{"compound": "MoNbB2", "space_group": "Pmc2_1, #26", "method": "r2SCAN+SOC", "volume of the unit cell (Z = 2) [Å³]": 86.81}
{"compound": "CdAgLaSb2", "space_group": "P3m1, #156", "method": "PBEsol", "volume of the unit cell [Å³]": 137.4, "number of atoms in the cell": 5}
{"compound": "Zr2TiSiO8", "space_group": "Cmmm", "method": "MACE-MPA-0 (machine-learned potential)", "volume of the unit cell [Å³]": 269.8, "number of atoms in the cell": 24}
{"compound": "Rh3Y8Si8", "space_group": "Pm, #6", "method": "r2SCAN", "volume of the unit cell (Z = 1) [Å³]": 392.0}
{"compound": "Rb2N2F", "space_group": "C2/m", "method": "LDA", "volume of the unit cell [Å³]": 193.1, "number of formula units Z": 2}
{"compound": "SnPbS2", "space_group": "Amm2, #38", "method": "PBEsol", "volume of the unit cell [Å³]": 192.3, "number of formula units Z": 2}
{"compound": "Cd4SiSe6", "space_group": "Cc, #9", "method": "r2SCANh", "volume of the unit cell [Å³]": 1169, "number of atoms in the cell": 44}
{"compound": "VMo2", "space_group": "I4/mmm", "method": "PBEsol", "volume of the unit cell [Å³]": 86.82, "number of atoms in the cell": 6}
{"compound": "OsPPo", "space_group": "P2_1/c, #14", "method": "r2SCAN", "volume of the unit cell (12 atoms) [Å³]": 241.2, "volume per atom [Å³]": 20.10}
{"compound": "GaYN2", "space_group": "P3m1, #156", "method": "TM", "volume of the unit cell (Z = 1) [Å³]": 59.15}
{"compound": "Si (elemental silicon)", "space_group": "Cmcm, #63", "method": "LDA", "volume of the unit cell (8 atoms) [Å³]": 156.5}
{"compound": "Hf4TaC2N3", "space_group": "R-3m, #166", "method": "PBEsol", "volume of the unit cell (hexagonal axes) [Å³]": 342.7, "number of formula units Z": 3, "volume per atom [Å³]": 11.42}